| compound | theory | shortest distance across the interface [Å] | interface dipole (ID) [eV] |
|---|---|---|---|
| Ga (111) [Cmce] on a CdSe (110) [F-43m] substrate | r2SCAN+rVV10 | 2.45 | -0.719 |